formula & functional & remark & result \\
\hline
Ru on CdZnTe2(110) & r2SCAN with HSE06 band edges & this method failed a lab check: a barrier's change between two contacts on one III–V crystal; this method failed a lab check: a barrier's change between two nitrides or other such compounds on Si or Ge & Schottky barrier to the conduction band 0.61 eV; Schottky barrier to the valence band 0.87 eV \\
Si channel with an a-Si$_{0.9}$Al$_{0.1}$O$_{1.95}$ dielectric & r2SCAN with hybrid band edges & a learned potential made the glass; this method failed its lab check & ΔE$_{c}$ (barrier for electrons) 3.134 eV; ΔE$_{v}$ (barrier for holes) 5.068 eV \\